r2SCAN + SOC predicts that holes in antiperovskite Sr3SnO (Pm-3m) (remark: The undoped crystal's own electrons and holes change the coefficient by 10 μV/K or more up to 10¹⁹ per cm³ at 300 K, up to 10¹⁹ at 600 K and up to 10²⁰ at 900 K, and the second set's often at heavier doping and lower temperature too. Those values hang on the gap, and on giving electrons and holes the same relaxation time. r2SCAN usually makes a gap too narrow. HSE06 gives these bands no gap) has a thermoelectric power at 600 K and a carrier density of 1e+18 cm⁻³ of 8 uV/K, a thermoelectric power at 600 K and a carrier density of 1e+19 cm⁻³ of 82 uV/K and a thermoelectric power at 600 K and a carrier density of 1e+20 cm⁻³ of 86 uV/K.